DFT results

Formula	Space group	Method	Result
Al₃InP₃Sb	#25	PET-OMat-S (machine-learned potential)	unit-cell volume 194.2 Å³; number of formula units Z 1; volume per atom 24.27 Å³
Pd₂PtAu₂Ag	#38	EAM (force field)	unit-cell volume (12 atoms) 189.7 Å³